Simulation summary

crystal  space group  functional  bulk over shear modulus  longitudinal sound speed [km/s]  transverse sound speed [km/s]  mean sound speed [km/s]  Debye temperature [K]  minimum lattice thermal conductivity [W/(m K)]
AgMoO6Te  #163  r²SCAN  3.59  4.29  1.93  2.18  273  0.80